Ru2CoNi in P-6m2
functional: PBEsol+DMFT
electronic heat capacity coefficient γ: 19.428 mJ/(mol K²)

Ta2WRh in P4/mmm
functional: DFT (r2SCAN)
energy above hull: 30 meV/atom
cohesive energy: 7.63 eV/atom
states at Fermi level: 0.65 per eV per atom
unenhanced Sommerfeld coefficient: 6.08 mJ/(mol K²)
density: 16.46 g/cm³
formation energy with spin-orbit coupling: -0.303 eV/atom

Au2Al in Pnma
functional: DFT (r2SCAN)
energy above hull: 0.0 meV/atom
cohesive energy: 3.80 eV/atom
states at Fermi level: 0.20 per eV per atom
unenhanced Sommerfeld coefficient: 1.38 mJ/(mol K²)
density: 14.14 g/cm³
formation energy with spin-orbit coupling: -0.339 eV/atom
experiment: Au2Al (phase not stated): formation enthalpy -25 kcal/mol (298 K)

YbIrSb in Pnma
functional: DFT (r2SCAN)
energy above hull: 0.0 meV/atom
cohesive energy: 4.77 eV/atom
states at Fermi level: 1.48 per eV per atom
unenhanced Sommerfeld coefficient: 10.47 mJ/(mol K²)
density: 12.81 g/cm³
formation energy with spin-orbit coupling: -0.879 eV/atom

TaV2S3Se3 in Cm
functional: PBEsol+DMFT
electronic heat capacity coefficient γ: 35.964 mJ/(mol K²)

Co3PtN in Pm-3m, -2% biaxial strain in the (001) plane
functional: PBEsol+DMFT
electronic heat capacity coefficient γ: 85.70 mJ/(mol K²)

ScNi2Si2 in I4/mmm
functional: DFT (r2SCAN)
energy above hull: 0.0 meV/atom
cohesive energy: 5.34 eV/atom
states at Fermi level: 0.68 per eV per atom
unenhanced Sommerfeld coefficient: 7.95 mJ/(mol K²)
density: 5.29 g/cm³

CaNiAsN in P4/nmm, (100) slab, film 5.5 angstroms in thickness
functional: PBEsol+DMFT
electronic heat capacity coefficient γ: 4.172 mJ/(mol K²)

Ba2Fe4CP3 in Amm2
functional: DFT (r2SCAN)
energy above hull: 104 meV/atom
cohesive energy: 4.61 eV/atom
states at Fermi level: 0.33 per eV per atom
unenhanced Sommerfeld coefficient: 7.9 mJ/(mol K²)
density: 5.61 g/cm³

LaAl2N3 in Cmc21
functional: r2SCAN, harmonic, at constant volume
harmonic heat capacity at 298 K by r2SCAN: 104.4 J/(mol K)

B19 TiPt in Pmma, (110) slab, film 4.7 angstroms in thickness
functional: PBEsol+DMFT
electronic heat capacity coefficient γ: 6.314 mJ/(mol K²)

SrAuSn3 in Cmmm
functional: DFT (r2SCAN)
energy above hull: 49 meV/atom
cohesive energy: 3.44 eV/atom
states at Fermi level: 0.30 per eV per atom
unenhanced Sommerfeld coefficient: 3.60 mJ/(mol K²)
density: 7.55 g/cm³
formation energy with spin-orbit coupling: -0.446 eV/atom